CuMoTeO6 (space group P21212) | r²SCAN + SOC | spin magnetisation: 0.10 T
MnRhZnGa (space group F-43m) | r2SCAN | mean Bader charge (Mn): 0.62 e | mean Bader charge (Rh): -0.95 e | mean Bader charge (Zn): 0.19 e | mean Bader charge (Ga): 0.14 e
BiSc3N2 (space group P63/mmc) | r2SCAN | width of hyperbolic range: 0.00 eV | mean interband ε2 from 800 to 2500 nm: 31
BaSrMn2O6 (space group P6_3/mmc) | r²SCAN+U | calculated least direct gap: 2.27 eV
RbNaSe3 (space group Cmc2_1) | HSE06 | calculated least direct gap: 1.88 eV | calculated band gap with spin-orbit coupling: 1.76 eV
La2ZrO5 (space group Pnma) | r2SCAN | density: 5.65 g/cm³ | cohesive energy: 7.21 eV/atom
Sb (0001)/fcc Co (111) stack | r²SCAN+rVV10 | work of separation: 1.66 J/m² | shortest distance across: 2.63 Å | contact potential: -1.02 eV
C4N4Te (space group P2_12_12_1) | HSE06 | calculated band gap: 2.2 eV